{"formula": "K4Zr3Se6", "sg": "R-3m", "xc": "r2SCAN+rVV10", "energy cost of exfoliation per unit area (ΔE_exf) [meV/Å²]": 35.2, "exfoliation energy excluding the vdW contribution [meV/Å²]": 29.6}
{"formula": "BeRb2GeO4", "sg": "Fddd, No. 70", "xc": "r2SCAN meta-GGA", "heat of formation [eV per atom]": -2.09}